monoclinic Cu2SiS3 in Cc was studied in DFT (r2SCAN), where its position of the strongest Raman peak equals 500 cm⁻¹, its integrated intensity of the strongest Raman line as a percentage of the total equals 34, its Raman efficiency of the strongest peak equals 5000 ×10⁻⁹ per cm per sr, its spectrally integrated Raman efficiency (all bands) equals 15000 ×10⁻⁹ per cm per sr and its average electronic dielectric constant equals 8.04.

ReGaSi in P4/nmm, no. 129 was studied in HSE06+SOC, where its undoped electrical conductivity over relaxation time along the a axis at 300 K equals 2.1e-05 ×10¹⁸ per Ω m s, its undoped electrical conductivity over relaxation time along the a axis at 600 K equals 0.025 ×10¹⁸ per Ω m s, its undoped electrical conductivity over relaxation time along the a axis at 900 K equals 0.34 ×10¹⁸ per Ω m s, its conductivity-to-relaxation-time ratio (undoped, c direction, 300 K) equals 8e-06 ×10¹⁸ per Ω m s, its conductivity-to-relaxation-time ratio (undoped, c direction, 600 K) equals 0.012 ×10¹⁸ per Ω m s and its conductivity-to-relaxation-time ratio (undoped, c direction, 900 K) equals 0.18 ×10¹⁸ per Ω m s.

Within DFT (r2SCAN), KSnF5 in C2/c, no. 15 is found to have a potassium electric field gradient (Vzz) of -1.01 ×10²¹ V/m², an EFG asymmetry (K) of 0.94, a K quadrupolar coupling magnitude of 1.47 MHz, a frequency of the uppermost K NQR line of 0.835 MHz, a tin electric field gradient (Vzz) of 21.4 ×10²¹ V/m² and an EFG asymmetry (Sn) of 0.24.

Within hybrid DFT (HSE06), TiVN in P4/nmm, no. 129 is found to have a bulk modulus K of 255 GPa.

Within r2SCAN+SOC, electron carriers in Ga2TeSe4 in I4/m, no. 87 is found to have a maximum power factor divided by relaxation time at 300 K of 18 ×10¹⁰ W/(m K² s), a maximum power factor divided by relaxation time at 600 K of 49 ×10¹⁰ W/(m K² s) and a maximum power factor divided by relaxation time at 900 K of 70 ×10¹⁰ W/(m K² s).

pyrochlore lanthanum zirconium oxide (-1% biaxial strain in the (001) plane) was studied in hybrid DFT (HSE06), where its calculated band gap equals 5.62 eV.

Within DFT (r2SCAN), a Na2SiN2(110) slab in Ibam, no. 72 is found to have a VBM depth below vacuum of 2.04 eV.

KTaI3Cl3 in R3m, no. 160 was studied in r2SCAN+rVV10, where its conduction-band effective mass equals 1.40 m₀.

CoGaRhO4 in P4122, no. 91 was studied in r2SCAN+U, where its Ga quadrupolar coupling magnitude equals 6.44 MHz, its frequency of the uppermost Ga NQR line equals 3.27 MHz, its rhodium electric field gradient (Vzz) equals -0.89 ×10²¹ V/m² and its EFG asymmetry (Rh) equals 0.26.

Within r2SCAN+rVV10, LiSrSb in Pnma, no. 62 is found to have a Li a-axis RMS displacement at 298 K of 0.167 Å, a u_rms(Li) along b at 298 K of 0.124 Å, a root-mean-square displacement of lithium along the c axis at 298 K of 0.128 Å, a Sr a-axis RMS displacement at 298 K of 0.099 Å, a u_rms(Sr) along b at 298 K of 0.104 Å and a root-mean-square displacement of strontium along the c axis at 298 K of 0.112 Å.

The Y_Al-v_N complex in wurtzite aluminium nitride was studied in hybrid DFT (HSE06) (remark: at or just beyond a band edge in HSE06), where its (2−/3−) triple acceptor level above the valence band equals 5.80 eV and its (2−/3−) triple acceptor level below the conduction band equals -0.20 eV.

Sc2HfGaC in P4/mmm, no. 123 was studied in DFT (r2SCAN), where its Sc 3d contribution to N(EF) in states per eV per Sc atom equals 0.49, its Hf 5d contribution to N(EF) in states per eV per Hf atom equals 0.70, its Ga 4s contribution to N(EF) in states per eV per Ga atom equals 0.002, its Ga 4p contribution to N(EF) in states per eV per Ga atom equals 0.016 and its C 2p contribution to N(EF) in states per eV per C atom equals 0.050.